We ran DFT-r2SCAN on KLiMn₂As₂ (space group P4/nmm, No. 129) and found that its volume of the conventional unit cell is 256.9 Å³ and its number of atoms in the cell is 12.